Computed values

formula  space group  theory  result
GaRh2CoSc4  R-3m, rhombohedral  r²SCAN  shear elastic modulus 55.9 GPa; tensile modulus 145 GPa; negative ratio of transverse to axial strain 0.29; mass per unit volume 6.29 g/cm³; incompressibility K 118 GPa; elastic anisotropy index Aᵁ 0.03
LaMg2Ni  Cmcm  r²SCAN  ħω_p,a 4.0 eV; ħω_p,b 2.3 eV; plasma energy along the c axis 3.0 eV
Al2Ga6Zn  P-6m2, hexagonal  r²SCAN  spectral width of the hyperbolic regime 0.00 eV; average interband dielectric loss factor ε″ over the 800–2500 nm band 100
ZnRh3La2Si4  P-4m2, tetragonal  r²SCAN  reflectivity (450 nm) 42 %; reflectivity (550 nm) 50 %; reflectivity (633 nm) 51 %; reflectivity (650 nm) 53 %